DFT results

| formula | space group | theory | magnetic moment per formula unit [μB] |
|---|---|---|---|
| La2SnAs | R-3m, #166 | r²SCAN+rVV10 | 0.00 |